Calculated properties

Ca2Li2O7Si2 in P6122; r²SCAN; CV at 50 K 23 J/(mol K); CV at 100 K 79 J/(mol K); CV at 200 K 169 J/(mol K); CV at 298 K 222 J/(mol K); CV at 600 K 289 J/(mol K); CV at 1000 K 309 J/(mol K)
Mg2Pd2Zn15 in R-3m; r²SCAN; energy above hull (E_hull) 69 meV atom⁻¹; cohesive energy Ec 1.93 eV/atom; electronic DOS g(EF) 0.22 per eV per atom; unrenormalized Sommerfeld coefficient γ0 9.7 mJ/(mol K²); calculated density 7.19 g/cm^3
Hf2WV2Se10 in P-3m1; PBEsol+DMFT; electronic specific heat coefficient 59.89 mJ/(mol K²)
BiCoNb3 in P21/m; PBEsol+DMFT; electronic specific heat coefficient 11.090 mJ/(mol K²)
Nb2TiMo in F-43m; PET-OMAD-S (machine-learned potential); lowest Γ-point phonon frequency excluding acoustic modes (imaginary reported as negative) 131.7 cm⁻¹; mean coefficient of linear thermal expansion at room temperature 8.360 10⁻⁶/K; macroscopic Grüneisen parameter at room temperature 1.616; isobaric heat capacity at room temperature 95.96 J/(mol K); S(298.15 K) 137.16 J/(mol K)
Bi5O12Sb2 in C2/m; r²SCAN; energy above hull (E_hull) 128 meV atom⁻¹; cohesive energy Ec 3.95 eV/atom; electronic DOS g(EF) 0.08 per eV per atom; unrenormalized Sommerfeld coefficient γ0 3.6 mJ/(mol K²); calculated density 8.28 g/cm^3; ΔHf (incl. SOC) -1.169 eV/atom
BaNiRh2 in R-3m; r²SCAN; cohesive energy Ec 4.48 eV/atom; electronic DOS g(EF) 0.78 per eV per atom; unrenormalized Sommerfeld coefficient γ0 7.36 mJ/(mol K²); calculated density 7.45 g/cm^3
NiTi4S8 in C2/m; r²SCAN; vibrational entropy at 50 K 18 J/(mol K); vibrational entropy at 100 K 81 J/(mol K); vibrational entropy at 200 K 220 J/(mol K); vibrational entropy at 298 K 329 J/(mol K); vibrational entropy at 600 K 541 J/(mol K); vibrational entropy at 1000 K 705 J/(mol K)